Compound; Symmetry; Theory; Result
gamma-Ta5Si3; -; PET-MAD-S 1.6 (machine-learned potential); "unit cell volume 253.6 Å³; number of formula units Z 2; volume per atom 15.85 Å³"
tetragonal Nb2W2GeSi7; P4mm; HSE06; "unit cell volume 169.3 Å³; number of formula units Z 1"
trigonal TaFeAl2 intermetallic; P-3m1; r2SCAN; "unit cell volume 61.24 Å³; number of atoms in the cell 4"
tetragonal CuAlO2 (copper aluminum oxide); I-42d; r2SCAN; "unit cell volume (Z = 4) 175.0 Å³; volume per atom 10.94 Å³"
HgGeSe3; C2221; r²SCAN+rVV10; "unit cell volume 552.2 Å³; number of formula units Z 4"
orthorhombic HfO2 (hafnium oxide); Pca2_1; PBE; unit cell volume (12 atoms) 135.1 Å³
ScCdInO4; R3m; rev-vdW-DF2; "unit cell volume (hexagonal axes) 293.5 Å³; number of atoms in the cell 21"
tetragonal RbMgBr3 (rubidium magnesium bromide); P4/mbm; r²SCAN+rVV10; "unit cell volume 294.6 Å³; number of atoms in the cell 10; volume per atom 29.46 Å³"